Computed values

Q: What does r²SCAN give for HfV4Mn5 [P4/mmm]?
A: The net magnetic moment is 3.57 μB/formula unit.

Task: estimate the r²SCAN result for Ti6MnSe2 [P-62m, No. 189].
Answer: net magnetic moment 2.39 μB/formula unit

Task: estimate the r²SCAN+U result for ZrV2O5 [Pmc2_1, No. 26].
Answer: net magnetic moment 0.00 μB/formula unit

Task: estimate the HSE result for LiIn5S8 [F-43m, No. 216].
Answer: net magnetic moment 0.00 μB/formula unit

Q: What does r²SCAN give for Y2WO6 [C2/c, No. 15]?
A: The net magnetic moment is 0.00 μB/formula unit.

Q: What does r²SCAN+D4 give for AgV3O8 [P2_1/m, No. 11]?
A: The net magnetic moment is 0.00 μB/formula unit.

Q: What does r²SCAN+U give for MnAsO2 [P-1, No. 2]?
A: The net magnetic moment is 0.00 μB/formula unit.

Task: estimate the r²SCAN result for W2SiO6 [Cm, No. 8].
Answer: net magnetic moment 0.00 μB/formula unit